Calculated properties

r2SCAN+rVV10 gives PdSTe (space group P3m1) a single-layer strain on separation from the parent crystal of -2.0 %, a basal spacing of the crystal of 4.84 Å and a closest interlayer contact distance of 3.12 Å.
HSE06 + spin-orbit coupling gives Cl2Hg3O2 (space group P2_1/c) a ratio of electrical conductivity to relaxation time along the highest-conductivity axis at 900 K without doping of 0.0043 ×10¹⁸ per Ω m s, an undoped σ/τ along the second-best conducting axis at 900 K of 0.0039 ×10¹⁸ per Ω m s and a σ3/τ (undoped, 900 K) of 0.0035 ×10¹⁸ per Ω m s.
r2SCAN gives zinc-blende ZnS (applied [110]–[001] shear of +2.25%) a lowest q = 0 optical phonon frequency ν_opt (minus sign if imaginary) of 270.7 cm-1, a relative permittivity εr (electronic contribution, averaged over directions) of 5.434 and a long-wavelength refractive index n∞ averaged over polarisation directions of 2.331. When unstrained ZnS (zinc blende, F-43m) is measured, the electronic permittivity is 5.1. When unstrained ZnS (zincblende, F-43m) is measured, the refractive index is 2.36 (single crystal, n0).
r2SCAN with HSE06 band edges gives the point defect Ba_Pt in Ba5O9Pt2 (space group P321) (2d (1/3, 2/3, z) with z = 0.9) a (0/−1) charge transition level below the CBM of 3.29 eV, a (−1/−2) charge transition level above the VBM of 1.18 eV and a (−1/−2) charge transition level below the CBM of 2.50 eV.
HSE06 predicts that Ga4N3As (space group Pmm2) has a heat of formation of -0.28 eV/atom.
r2SCAN with HSE06 band edges gives the point defect Mo_i in β-magnesium molybdate (at the chemical potential limit most favorable to the defect) a defect formation energy E^f for a mid-gap Fermi level of 3.11 eV.
r2SCAN predicts that Al4CaGa2Pd (space group P4/mmm) has an incompressibility of 86 GPa.
r2SCAN+U+rVV10 predicts that NiSnCl6 (nickel chlorostannate) (space group P-31c) has a Ni spin moment magnitude (with SOC) of 1.67 μB.
r2SCAN+rVV10 shifted to the HSE06 gap gives Ce2Rb3S6U (space group C2/m) an index of refraction at 34° to the b-axis for a wavelength of 589 nm of 1.94, a real part of the refractive index at 589 nm with the electric field 33° off the a axis of 2.07 and a n (λ = 589 nm, E nearly ⊥ ab) of 2.12.
HSE06 gives Cl8CsGeMn2 (space group P-3) a magnitude of the largest Mn magnetic moment within atomic spheres of 4.25 μB and a magnitude of the largest Ge magnetic moment within atomic spheres of 0.23 μB.
r2SCAN+rVV10 predicts that glassy AlSiOxNy (Al:Si = 62:38, O:N = 50:50) (remark: a learned potential made the glass; this method failed its lab check; its conductivities tend to be low) has a diffuson thermal conductivity (Allen-Feldman) at 300 K of 1.40 W/(m·K) and a 300 K thermal diffusivity of 0.612 mm²/s.
PBEsol predicts that cubic double perovskite barium magnesium tungstate has a calculated band gap Eg of 2.87 eV.
r2SCAN predicts that the (20-1) facet of Cr2NiS4 (space group C2/m) has a surface energy σ of 0.58 J/m2.
r2SCAN predicts that GeRhSe (space group P2_1) has a C44 of 69.5 GPa, a C55 of 67.6 GPa, a C66 of 83.0 GPa, a C15 of 12.3 GPa, a C25 of -16.5 GPa and a C35 of -24.5 GPa.
r2SCAN+rVV10 predicts that P-3m1 PtSe2(0001) on R-3c Al2O3(0001) has a minimum interfacial distance of 2.75 Å and a dipole potential step across the interface of -0.418 eV.
r2SCAN gives PtSn3Sr (space group I4mm) (same cell size and shape as SrPtGe3) a mean nearest-neighbour (NN) spacing of 2.627 Å and an average distance from the Sn site to its first coordination shell of 2.647 Å.